{"formula": "InSnSb", "sg": "P3m1", "xc": "SevenNet-l3i5 (machine-learned potential)", "volume of the unit cell [Å³]": 92.65, "number of atoms in the cell": 3}
{"formula": "HgCdSTe", "sg": "R3m", "xc": "r²SCAN", "volume of the unit cell (hexagonal axes) [Å³]": 364.2, "number of formula units Z": 3}
{"formula": "HfZrO4", "sg": "P21", "xc": "SevenNet-0+D3(BJ) (machine-learned potential)", "volume of the unit cell [Å³]": 139.8, "number of atoms in the cell": 12}
{"formula": "tetragonal Cd4HgS5", "sg": "No. 82", "xc": "PET-OMAD-S (machine-learned potential)", "volume of the unit cell [Å³]": 496.9, "number of atoms in the cell": 20}